Calculated properties

Compound & Space group & Theory & Magnetic moment [μB per atom] \\
\hline
orthorhombic Ce$_{2}$Ru$_{5}$Ge$_{4}$ & Fmmm, orthorhombic & r²SCAN & 0.17 \\